According to r2SCAN+rVV10, Cl2NbSe2 [P-1, No. 2] has a density of 4.49 g/cm³, an energy above competing phases of -9 meV/atom and a cohesive energy of 4.13 eV/atom. At the r2SCAN+D3(BJ) level, Ge2SSeTe2 [P3m1, No. 156] shows a density of 5.767 g/cm³, a mean distance to the nearest neighbour of 2.627 Å, a lattice constant a of 3.650 Å, a lattice constant c of 25.53 Å and a mean distance from the Ge site to its first shell of neighbours of 2.632 Å.